First-principles data

| Compound | Symmetry | Theory | Remark | Result |
|---|---|---|---|---|
| Cu17AuIn9Ga9O36 | P3m1 | r²SCANh | - | magnetic moment per formula unit 0.00 μB |
| antimony telluride iodide | C2/m | r²SCAN+rVV10 | - | total spin moment 0.00 μB/formula unit |
| Cu2MnSnTe4 | I-42m | DFT (PBE) | other calculations of this phase find no net moment | magnetic moment per formula unit 4.64 μB |
| Li2PdGa2 | I41/amd | DFT (PBE) | - | total magnetic moment per formula unit 0.00 μB |
| OsO2Cl2 | I4/mmm | r²SCAN+D3(BJ) | another spin order may be lower | total magnetic moment per formula unit 0.79 μB |
| V2W2Cr | C2/m | r2SCAN meta-GGA | - | total spin moment 0.00 μB/formula unit |
| BaLa2Ir2H12Te | C2/m | r2SCAN meta-GGA | - | total spin moment 0.00 μB/formula unit |
| divanadium pentasulfide | Cmmm | TPSS | another spin order may be lower | net magnetic moment 0.93 μB per formula unit |
| MgFe2O3 | C2/m | DFT (PBEsol) | not the ground state | net moment per formula unit 0.00 μB |
| CaNb2O4 | Pnnm | r2SCAN meta-GGA | - | magnetic moment per formula unit 0.00 μB |
| Zr3TiZn8 | P3m1 | r2SCAN meta-GGA | - | net magnetic moment 4.72 μB/formula unit |
| Na2CrHf2S6 | C2/m | r2SCAN meta-GGA | - | magnetic moment per formula unit 0.00 μB |
| CaFeSb2 | P4/nmm | r2SCAN meta-GGA | - | total spin moment 0.00 μB per formula unit |
| BeHPO4·H2O | P1 | r²SCAN+rVV10 | - | net magnetic moment 0.00 μB/formula unit |
| Y3Ni6N | Immm | r2SCAN meta-GGA | the magnetic order is undecided | magnetic moment 0.93 μB per formula unit |
| Hf4PtAg | P4/mmm | r2SCAN meta-GGA | - | total magnetic moment per formula unit 0.00 μB |
| cubic monostrontium ruthenate | - | DFT-LDA | - | total spin moment per formula unit 0.69 μB |
| sodium iron arsenide | P4/nmm | r²SCAN+rVV10 | - | magnetic moment per formula unit 0.00 μB |
| MnFe2Co | F-43m | DFT (PBE) | - | net moment 8.0 μB/formula unit |
| ZnCN2 | I-4m2 | r²SCAN+rVV10 | - | magnetic moment per formula unit 0.00 μB |
| thortveitite-type dicalcium diarsenate | - | r²SCAN+rVV10 | - | magnetic moment per formula unit 0.00 μB |
| LiSbTeO6 | R3 | r2SCAN meta-GGA | - | total magnetic moment 0.00 μB per formula unit |
| Co2Pt | P-3m1 | r²SCAN+SOC | - | total spin moment 3.98 μB per formula unit |
| MgZnSi2As4 | I-4 | HSEsol | - | magnetic moment 0.00 μB per formula unit |